DFT results

Task: estimate the r²SCAN result for monoclinic Ca4Ta3NbN8 [P2/m].
Answer: total spin moment per formula unit 0.00 μB

Q: What does r²SCAN give for tetragonal NiPd2Zn [I4/mmm]?
A: The net magnetic moment is 1.07 μB/formula unit.

Task: estimate the r²SCAN result for orthorhombic BaAu3Zn2 [Cmcm].
Answer: total spin moment per formula unit 0.00 μB

Task: estimate the r²SCAN result for 2H-MoSeS [P63mc].
Answer: net magnetic moment 0.00 μB/formula unit